Calculated properties

[r²SCAN] Ag2Rh2TiS6 (C2/m, no. 12): conduction-band effective mass = 1.00 m0
[r2SCAN+rVV10] F-43m ZnSe(110) grown on P-4m2 AlGaAs2(100) [zincblende (110)]: work of separation W_sep = 1.55 J m⁻², shortest film–substrate distance = 2.40 Å, interface dipole potential step ΔV = -0.105 eV
[PBEsol] AgCuGa2O4 (P-6m2, no. 187), at p = 3 GPa: lowest q = 0 optical phonon frequency ν_opt (minus sign if imaginary) = 43.39 cm⁻¹
[r2SCAN+rVV10] C14H6CrO6S (P-1, no. 2): mean atomic volume = 12 Å^3/atom
[LDA] Zr3N4 (trizirconium tetranitride) (R-3m, no. 166), +1.6% biaxial strain parallel to (0001), zero out-of-plane strain: E(ε) − E(0) = 11.16 meV/atom, ⟨σ∥⟩ (tension positive) = 9.078 GPa
[r2SCAN+DMFT at 600 K with a fixed double counting, paramagnetic] Ca5LaCo6N6 (P-4m2, no. 115): charge gap of the paramagnetic DMFT solution = 0.0 eV, maximum instantaneous local moment along a single axis (DMFT) = 1.63 Bohr magnetons, largest dynamically screened local magnetic moment along a single axis in the paramagnetic phase (DMFT) = 1.06 Bohr magnetons
[r2SCAN+rVV10] Na2SrThTe4 (P2/m, no. 10): mean atomic volume = 34 Å^3/atom
[r2SCAN+rVV10 shifted to the HSE06 gap] Li2Tl2Se3S (C2, no. 5): theoretical optical absorption onset relative to Eg = 0.07 eV, lowest photon energy with direct absorption coefficient α_dir ≥ 10 μm⁻¹ = 2.46 eV, direct absorption coefficient at 589 nm = 5.7 per μm, ideal PCE at 0.5 μm absorber thickness (direct transitions only) = 26.4 %
[r²SCAN] NaBeSb (P6_3/mmc, no. 194): energy spacing of the two uppermost valence bands = 0.00 eV
[r²SCAN] Pt2ZnAl3 (Pmc2_1, no. 26): main component Vzz of the EFG tensor at Zn = -3.39 ×10²¹ V/m², ηQ(Zn) = 0.62, magnitude of the Zn quadrupole coupling constant = 9.99 MHz, highest-frequency Zn NQR line = 2.81 MHz
[r2SCAN+rVV10] P6_3/mmc Sr(10-10) grown on Fm-3m HfN(100): work of separation W_sep = 0.920 J m⁻², shortest film–substrate distance = 2.80 Å, contact potential across the interface = 0.426 eV
[r²SCAN] Zr6CN (P-31c, no. 163) (remark: metallic, and in good metals electrons carry most of the heat): Pugh's ratio B/G = 2.26, longitudinal speed of sound = 5.76 km/s, shear-wave speed cs = 3.04 km/s, mean sound speed = 3.40 km/s, ΘD = 381 K, minimum lattice thermal conductivity = 0.93 W m⁻¹ K⁻¹